When BaSrZn4 (space group Immm) is calculated with r²SCAN+rVV10, the volume of the conventional unit cell is 312.7 Å³ and the number of formula units Z is 2.

We ran AM05 on h-BN-type MgO and found that its unit-cell volume is 45.61 Å³, its number of atoms in the cell is 4 and its volume per atom is 11.40 Å³.

We ran r2SCAN on Sr5In3 (space group I4/mcm) and found that its volume of the conventional unit cell (Z = 4) is 1272 Å³.

When MgTiN2 (space group R-3m) is calculated with HSE06, the unit-cell volume (hexagonal axes) is 116.2 Å³ and the number of atoms in the cell is 12.

When CsRbSn2F6 (space group Amm2) is calculated with HSE06, the unit-cell volume is 488.9 Å³ and the number of atoms in the cell is 20.

We ran HSE06 on SrCaB12O8N8 (space group Pc) and found that its unit cell volume is 625.8 Å³ and its number of formula units Z is 2.

When D022 NbAl3 (space group I4/mmm) is calculated with HSE06, the unit cell volume (8 atoms) is 125.8 Å³.

When Zr6Zn23As (space group Fm-3m) is calculated with r2SCAN, the cell volume V (Z = 4) is 1854 Å³ and the volume per atom is 15.45 Å³.

We ran PBEsol on Ti5Si (space group Cmmm) (remark: doubtful: it relaxed to a cell whose proportions differ from the given one's by over 8%) and found that its unit cell volume is 187.0 Å³, its number of formula units Z is 2 and its volume per atom is 15.59 Å³.

We ran r2SCAN on Ca2MgPt7P3 (space group I-4m2) and found that its cell volume V (26 atoms) is 436.8 Å³.

We ran r2SCAN on Li2NiRuAs2 (space group Pmc21) and found that its volume of the unit cell (Z = 2) is 175.2 Å³ and its volume per atom is 14.60 Å³.

We ran vdW-DF2 on CoMn (space group Pm-3m) and found that its unit cell volume is 24.64 Å³, its number of atoms in the cell is 2 and its volume per atom is 12.32 Å³.